DFT results

Within r2SCAN+rVV10, the 121Sb Mössbauer spectrum of Ba6Sb2PSe (space group P21/c) is found to have a Sb isomer shift relative to InSb of 0.92 mm/s, a quadrupolar coupling constant at the Sb nucleus of 2.52 mm/s, an electric field gradient Vzz at Sb of -5.76 ×10²¹ V/m² and an EFG asymmetry parameter η at the Sb site of 0.82.
Within DFT (r2SCAN), the 121Sb Mössbauer parameters of Sc6ZnSb2 (space group P-62m) is found to have a Sb isomer shift relative to InSb of 1.86 mm/s, a quadrupolar coupling constant at the Sb nucleus of -0.54 mm/s, an electric field gradient Vzz at Sb of 1.22 ×10²¹ V/m² and an EFG asymmetry parameter η at the Sb site of 0.00.
The 121Sb Mössbauer parameters of La8Sb3Te4S (space group R-3m) was studied in r2SCAN+rVV10, where its Sb isomer shift relative to InSb equals 1.19 mm/s, its quadrupolar coupling constant at the Sb nucleus equals 0.58 mm/s, its electric field gradient Vzz at Sb equals -1.32 ×10²¹ V/m² and its EFG asymmetry parameter η at the Sb site equals 0.67.
Within r2SCAN+rVV10, the 121Sb Mössbauer spectrum of Sr6AlSb2 (space group P-62m) is found to have a Sb isomer shift relative to InSb of 1.28 mm/s, a quadrupolar coupling constant at the Sb nucleus of -2.23 mm/s, an electric field gradient Vzz at Sb of 5.08 ×10²¹ V/m² and an EFG asymmetry parameter η at the Sb site of 0.00.
Within r2SCAN+rVV10, the 121Sb Mössbauer spectrum of Cs3SbSeS3 (space group R3c) is found to have a Sb isomer shift relative to InSb of 2.57 mm/s, a quadrupolar coupling constant at the Sb nucleus of 1.19 mm/s, an electric field gradient Vzz at Sb of -2.71 ×10²¹ V/m² and an EFG asymmetry parameter η at the Sb site of 0.00.
The 121Sb Mössbauer spectrum of Ba2AcSbO6 (space group C2/m) was studied in DFT (r2SCAN), where its Sb isomer shift relative to InSb equals 7.96 mm/s, its quadrupolar coupling constant at the Sb nucleus equals 0.19 mm/s, its electric field gradient Vzz at Sb equals -0.43 ×10²¹ V/m² and its EFG asymmetry parameter η at the Sb site equals 0.47.
Within r2SCAN+rVV10, the 121Sb Mössbauer parameters of Sr6SbP2Cl3 (space group C2/m) is found to have a Sb isomer shift relative to InSb of 1.55 mm/s, a quadrupolar coupling constant at the Sb nucleus of -3.75 mm/s, an electric field gradient Vzz at Sb of 8.56 ×10²¹ V/m² and an EFG asymmetry parameter η at the Sb site of 0.44.
Within r2SCAN+rVV10, the 121Sb Mössbauer parameters of Rb2TlAlSb2 (space group Ibam) is found to have a Sb isomer shift relative to InSb of 0.27 mm/s, a quadrupolar coupling constant at the Sb nucleus of -3.58 mm/s, an electric field gradient Vzz at Sb of 8.17 ×10²¹ V/m² and an EFG asymmetry parameter η at the Sb site of 0.42.